First-principles data

| Crystal | Space group | observed | Method | Result |
|---|---|---|---|---|
| GaSc₂Si₂ | P4/mbm | - | r2SCAN meta-GGA | E_hull 34 meV/atom; cohesive energy of the solid 4.73 eV atom⁻¹; N(E_F) 0.29 per eV per atom; bare electronic specific heat coefficient γ 3.45 mJ/(mol K²); density 4.14 g/cm3 |
| rutile platinic oxide (PtO2) | P4₂/mnm | PtO2 (phase not stated): density = 10200 kg/m³ (298 K), formation enthalpy = -134 kJ/mol (298 K) | r2SCAN meta-GGA | E_hull 38 meV/atom; cohesive energy of the solid 4.37 eV atom⁻¹; N(E_F) 0.27 per eV per atom; bare electronic specific heat coefficient γ 1.95 mJ/(mol K²); density 11.54 g/cm3; E_form (SOC) -0.621 eV atom⁻¹ |
| GeLa₆S₃Se₂ | C2/m | - | r2SCAN+rVV10 | E_hull 17 meV/atom; cohesive energy of the solid 5.85 eV atom⁻¹; N(E_F) 0.39 per eV per atom; bare electronic specific heat coefficient γ 10.9 mJ/(mol K²); density 5.92 g/cm3 |
| Na₃Pu₂S₆Zr | C2/m | - | r2SCAN meta-GGA | E_hull 13 meV/atom; cohesive energy of the solid 4.62 eV atom⁻¹; N(E_F) 0.38 per eV per atom; bare electronic specific heat coefficient γ 10.6 mJ/(mol K²); density 5.15 g/cm3; E_form (SOC) -1.847 eV atom⁻¹ |